Indium incorporated on the gallium site in non-crystalline Ga–O (40 at.% Ga and 60 at.% O) was studied in HSE (remark: this method failed its lab check; a learned potential made the glass; only 3 of 6 sites gave a value; often metastable), where its site-to-site spread (1σ) of the (0/-1) transition level above the valence band maximum equals 0.30 eV and its site-to-site spread (1σ) of the (-1/-2) transition level above the valence band maximum equals 0.13 eV.
Zirconium incorporated on the scandium site in non-crystalline Sc–O (40 at.% Sc and 60 at.% O) was studied in HSE (remark: this method failed its lab check; a learned potential made the glass), where its site-to-site spread (1σ) of the (+1/0) transition level above the valence band maximum equals 0.23 eV and its site-to-site spread (1σ) of the (0/-1) transition level above the valence band maximum equals 0.25 eV.
Ge on Al's site in amorphous Al2O3 was studied in HSE (remark: this method failed its lab check; a learned potential made the glass), where its site-to-site spread (1σ) of the (+1/0) transition level above the valence band maximum equals 0.43 eV, its site-to-site spread (1σ) of the (0/-1) transition level above the valence band maximum equals 0.31 eV and its site-to-site spread (1σ) of the (+1/-1) transition level above the valence band maximum equals 0.16 eV.
Titanium incorporated on the hafnium site in non-crystalline La–Hf–O (18.2 at.% La, 18.2 at.% Hf and 63.6 at.% O) was studied in HSE (remark: this method failed its lab check; a learned potential made the glass), where its site-to-site spread (1σ) of the (+1/0) transition level above the valence band maximum equals 0.17 eV and its site-to-site spread (1σ) of the (0/-1) transition level above the valence band maximum equals 0.24 eV.
Ir on Al's site in amorphous HfAl2O5 was studied in HSE (remark: this method failed its lab check; a learned potential made the glass), where its site-to-site spread (1σ) of the (+2/+1) transition level above the valence band maximum equals 0.29 eV, its site-to-site spread (1σ) of the (+1/0) transition level above the valence band maximum equals 0.23 eV, its site-to-site spread (1σ) of the (0/-1) transition level above the valence band maximum equals 0.56 eV, its site-to-site spread (1σ) of the (-1/-2) transition level above the valence band maximum equals 0.35 eV and its site-to-site spread (1σ) of the (0/-2) transition level above the valence band maximum equals 0.38 eV.
Within HSE, nitrogen at an interstitial site in non-crystalline Al–Si–O (25 at.% Al, 12.5 at.% Si and 62.5 at.% O) (remark: this method failed its lab check; a learned potential made the glass; HSE06 spreads holes too much in silica) is found to have a site-to-site spread (1σ) of the (+1/0) transition level above the valence band maximum of 0.49 eV, a site-to-site spread (1σ) of the (0/-1) transition level above the valence band maximum of 0.41 eV, a site-to-site spread (1σ) of the (-1/-2) transition level above the valence band maximum of 0.52 eV and a site-to-site spread (1σ) of the (0/-2) transition level above the valence band maximum of 0.32 eV.
Within HSE, hydrogen at an interstitial site in non-crystalline Al–N–O (42.9 at.% Al, 14.3 at.% N and 42.9 at.% O) (remark: this method failed its lab check in oxides; a learned potential made the glass; the carrier often lies away from the defect) is found to have a site-to-site spread (1σ) of the (0/-1) transition level above the valence band maximum of 0.74 eV.
Within HSE, copper incorporated on the silicon site in non-crystalline Si–N–O (36.4 at.% Si, 18.2 at.% N and 45.5 at.% O) (remark: this method failed its lab check in oxides; a learned potential made the glass; HSE06 spreads holes too much in silica) is found to have a site-to-site spread (1σ) of the (-1/-2) transition level above the valence band maximum of 0.56 eV.
Chlorine incorporated on the oxygen site in non-crystalline W–O (25 at.% W and 75 at.% O) was studied in HSE (remark: this method failed its lab check; a learned potential made the glass), where its site-to-site spread (1σ) of the (+1/0) transition level above the valence band maximum equals 0.17 eV.
Within HSE, carbon incorporated on the oxygen site in non-crystalline La–Al–O (20 at.% La, 20 at.% Al and 60 at.% O) (remark: this method failed its lab check; a learned potential made the glass) is found to have a site-to-site spread (1σ) of the (+2/+1) transition level above the valence band maximum of 0.32 eV, a site-to-site spread (1σ) of the (+1/0) transition level above the valence band maximum of 0.47 eV, a site-to-site spread (1σ) of the (0/-1) transition level above the valence band maximum of 0.57 eV, a site-to-site spread (1σ) of the (-1/-2) transition level above the valence band maximum of 0.13 eV, a site-to-site spread (1σ) of the (+1/-1) transition level above the valence band maximum of 0.34 eV and a site-to-site spread (1σ) of the (0/-2) transition level above the valence band maximum of 0.32 eV.
Within HSE, silver at an interstitial site in non-crystalline Zr–O (33.3 at.% Zr and 66.7 at.% O) (remark: this method failed its lab check; a learned potential made the glass) is found to have a site-to-site spread (1σ) of the (+2/+1) transition level above the valence band maximum of 0.27 eV, a site-to-site spread (1σ) of the (+1/0) transition level above the valence band maximum of 0.21 eV, a site-to-site spread (1σ) of the (0/-1) transition level above the valence band maximum of 0.33 eV and a site-to-site spread (1σ) of the (+1/-1) transition level above the valence band maximum of 0.24 eV.
Within HSE, antimony incorporated on the silicon site in non-crystalline silicon-nitrogen (42.9 at.% Si and 57.1 at.% N) (remark: this method failed its lab check in oxides; a learned potential made the glass) is found to have a site-to-site spread (1σ) of the (+1/0) transition level above the valence band maximum of 0.84 eV, a site-to-site spread (1σ) of the (0/-1) transition level above the valence band maximum of 0.28 eV and a site-to-site spread (1σ) of the (+1/-1) transition level above the valence band maximum of 0.54 eV.
Within HSE, phosphorus incorporated on the silicon site in non-crystalline Hf–Si–O (16.7 at.% Hf, 16.7 at.% Si and 66.7 at.% O) (remark: this method failed its lab check; a learned potential made the glass) is found to have a site-to-site spread (1σ) of the (+1/0) transition level above the valence band maximum of 0.19 eV, a site-to-site spread (1σ) of the (0/-1) transition level above the valence band maximum of 0.65 eV and a site-to-site spread (1σ) of the (+1/-1) transition level above the valence band maximum of 0.33 eV.